Computed values

Task: estimate the r2SCAN meta-GGA result for ZrAgZn (C2/m).
Answer: zirconium 4d density of states at the Fermi energy per eV per zirconium atom 1.11, silver 4d density of states at the Fermi energy per eV per silver atom 0.065 and zinc 3d density of states at the Fermi energy per eV per zinc atom 0.018

Task: estimate the r2SCAN meta-GGA result for rhombohedral Gd2PtAl6Si4 (R-3m, #166).
Answer: gadolinium 5d density of states at the Fermi energy per eV per gadolinium atom 0.45, gadolinium 4f density of states at the Fermi energy per eV per gadolinium atom 0.032, platinum 5d density of states at the Fermi energy per eV per platinum atom 0.079, aluminum 3p density of states at the Fermi energy per eV per aluminum atom 0.14 and silicon 3p density of states at the Fermi energy per eV per silicon atom 0.12

Task: estimate the r2SCAN meta-GGA result for tetragonal La2Au3 (I4/mmm, #139).
Answer: lanthanum 5d density of states at the Fermi energy per eV per lanthanum atom 0.83, lanthanum 4f density of states at the Fermi energy per eV per lanthanum atom 0.10 and gold 5d density of states at the Fermi energy per eV per gold atom 0.061

Q: What does r2SCAN+rVV10 give for monoclinic Ba3Au2P4 (C2/m, #12)?
A: The barium 5d density of states at the Fermi energy per eV per barium atom is 0.62, the gold 5d density of states at the Fermi energy per eV per gold atom is 0.055 and the phosphorus 3p density of states at the Fermi energy per eV per phosphorus atom is 0.17.

Q: What does r2SCAN+rVV10 give for orthorhombic La5IrSb2 (Pnma, #62)?
A: The lanthanum 5d density of states at the Fermi energy per eV per lanthanum atom is 0.80, the lanthanum 4f density of states at the Fermi energy per eV per lanthanum atom is 0.089, the iridium 5d density of states at the Fermi energy per eV per iridium atom is 0.19, the antimony 5s density of states at the Fermi energy per eV per antimony atom is 0.007 and the antimony 5p density of states at the Fermi energy per eV per antimony atom is 0.10.

Task: estimate the r2SCAN meta-GGA result for orthorhombic BaIrAl (Pnma, #62).
Answer: barium 5d density of states at the Fermi energy per eV per barium atom 0.48, iridium 5d density of states at the Fermi energy per eV per iridium atom 0.31 and aluminum 3p density of states at the Fermi energy per eV per aluminum atom 0.34

Q: What does r2SCAN meta-GGA give for orthorhombic TiAgZn6 (Amm2, #38)?
A: The titanium 3d density of states at the Fermi energy per eV per titanium atom is 1.54, the silver 4d density of states at the Fermi energy per eV per silver atom is 0.049 and the zinc 3d density of states at the Fermi energy per eV per zinc atom is 0.009.

Q: What does r2SCAN meta-GGA give for tetragonal Ti4PdSi (P4/mcc, #124)?
A: The titanium 3d density of states at the Fermi energy per eV per titanium atom is 0.78, the palladium 4d density of states at the Fermi energy per eV per palladium atom is 0.13 and the silicon 3p density of states at the Fermi energy per eV per silicon atom is 0.085.

Task: estimate the r2SCAN meta-GGA result for tetragonal Ta5Cr4Rh (P4/mmm, #123).
Answer: tantalum 5d density of states at the Fermi energy per eV per tantalum atom 0.32, chromium 3d density of states at the Fermi energy per eV per chromium atom 0.71 and rhodium 4d density of states at the Fermi energy per eV per rhodium atom 0.42

Task: estimate the r2SCAN meta-GGA result for monoclinic Cu3Ag (C2/m, #12).
Answer: copper 3d density of states at the Fermi energy per eV per copper atom 0.091 and silver 4d density of states at the Fermi energy per eV per silver atom 0.045

Q: What does r2SCAN meta-GGA give for rhombohedral CeU4CN4 (R-3m, #166)?
A: The cerium 5d density of states at the Fermi energy per eV per cerium atom is 0.36, the cerium 4f density of states at the Fermi energy per eV per cerium atom is 1.47, the uranium 6d density of states at the Fermi energy per eV per uranium atom is 0.23, the uranium 5f density of states at the Fermi energy per eV per uranium atom is 1.53, the carbon 2p density of states at the Fermi energy per eV per carbon atom is 0.038 and the nitrogen 2p density of states at the Fermi energy per eV per nitrogen atom is 0.022.

Task: estimate the r2SCAN meta-GGA result for tetragonal SrRuIrGa2 (I-4m2, #119).
Answer: strontium 4d density of states at the Fermi energy per eV per strontium atom 0.12, ruthenium 4d density of states at the Fermi energy per eV per ruthenium atom 1.35, iridium 5d density of states at the Fermi energy per eV per iridium atom 0.66, gallium 4s density of states at the Fermi energy per eV per gallium atom 0.030 and gallium 4p density of states at the Fermi energy per eV per gallium atom 0.25

Q: What does r2SCAN meta-GGA give for Li2Sr3 (P42/mnm)?
A: The strontium 4d density of states at the Fermi energy per eV per strontium atom is 0.82.

Q: What does r2SCAN meta-GGA give for orthorhombic Hf2NbMn3 (Amm2, #38)?
A: The hafnium 5d density of states at the Fermi energy per eV per hafnium atom is 0.84, the niobium 4d density of states at the Fermi energy per eV per niobium atom is 0.67 and the manganese 3d density of states at the Fermi energy per eV per manganese atom is 0.66.

Task: estimate the r2SCAN meta-GGA result for tetragonal LaMg8Cu4 (I4/mmm, #139).
Answer: lanthanum 5d density of states at the Fermi energy per eV per lanthanum atom 2.08, lanthanum 4f density of states at the Fermi energy per eV per lanthanum atom 0.12 and copper 3d density of states at the Fermi energy per eV per copper atom 0.10

Task: estimate the r2SCAN meta-GGA result for tetragonal Hf2CrRh (P4/mmm, #123).
Answer: hafnium 5d density of states at the Fermi energy per eV per hafnium atom 0.37, chromium 3d density of states at the Fermi energy per eV per chromium atom 0.73 and rhodium 4d density of states at the Fermi energy per eV per rhodium atom 0.26

Task: estimate the r2SCAN meta-GGA result for hexagonal ScRhP (P-62m, #189).
Answer: scandium 3d density of states at the Fermi energy per eV per scandium atom 0.68, rhodium 4d density of states at the Fermi energy per eV per rhodium atom 0.78 and phosphorus 3p density of states at the Fermi energy per eV per phosphorus atom 0.27

Q: What does r2SCAN meta-GGA give for monoclinic CaP3 (C2/m, #12)?
A: The calcium 3d density of states at the Fermi energy per eV per calcium atom is 0.004 and the phosphorus 3p density of states at the Fermi energy per eV per phosphorus atom is 0.014.

Task: estimate the r2SCAN meta-GGA result for Co4AsP3 (Pm).
Answer: cobalt 3d density of states at the Fermi energy per eV per cobalt atom 0.39, arsenic 4s density of states at the Fermi energy per eV per arsenic atom 0.036, arsenic 4p density of states at the Fermi energy per eV per arsenic atom 0.16 and phosphorus 3p density of states at the Fermi energy per eV per phosphorus atom 0.16

Q: What does r2SCAN meta-GGA give for orthorhombic PdAg (Pmmn, #59)?
A: The palladium 4d density of states at the Fermi energy per eV per palladium atom is 0.45 and the silver 4d density of states at the Fermi energy per eV per silver atom is 0.043.

Task: estimate the r2SCAN meta-GGA result for monoclinic Ti3SbN (C2/m, #12).
Answer: titanium 3d density of states at the Fermi energy per eV per titanium atom 0.82, antimony 5s density of states at the Fermi energy per eV per antimony atom 0.018, antimony 5p density of states at the Fermi energy per eV per antimony atom 0.11 and nitrogen 2p density of states at the Fermi energy per eV per nitrogen atom 0.050

Q: What does r2SCAN meta-GGA give for BaYPt2 (P4/mmm)?
A: The barium 5d density of states at the Fermi energy per eV per barium atom is 0.51, the yttrium 4d density of states at the Fermi energy per eV per yttrium atom is 0.55 and the platinum 5d density of states at the Fermi energy per eV per platinum atom is 0.12.

Q: What does r2SCAN meta-GGA give for hexagonal Y2C (P63/mmc, #194)?
A: The yttrium 4d density of states at the Fermi energy per eV per yttrium atom is 0.52 and the carbon 2p density of states at the Fermi energy per eV per carbon atom is 0.064.

Q: What does r2SCAN meta-GGA give for MgNiPd4Ga2 (P4/mmm)?
A: The nickel 3d density of states at the Fermi energy per eV per nickel atom is 0.40, the palladium 4d density of states at the Fermi energy per eV per palladium atom is 0.11, the gallium 4s density of states at the Fermi energy per eV per gallium atom is 0.016 and the gallium 4p density of states at the Fermi energy per eV per gallium atom is 0.22.